Computed values

When monoclinic C<sub>2</sub>H<sub>6</sub>Hg in P2<sub>1</sub>/c (keeping the C<sub>2</sub>H<sub>6</sub>Zn lattice) is calculated with HSE06+BSE, the lowest direct exciton binding energy is 1.083 eV, the energy of the first bright exciton is 4.355 eV and the n(589 nm) with excitonic effects is 2.021.

When monoclinic AuNa<sub>2</sub>Rb<sub>2</sub>Br<sub>2</sub>Cl in P2/m is calculated with HSE06+BSE, the lowest direct exciton binding energy is 1.172 eV and the energy of the first bright exciton is 1.839 eV.